Calculated properties

FeCr₂TiO₆ [P1] / r²SCAN+U / effective DOS Nv (T = 300 K) 1.4e+21 cm^-3 / energy separation to the next valence band of the same spin 0.99 eV / separation of the valence-band edges of the two spin channels 1.22 eV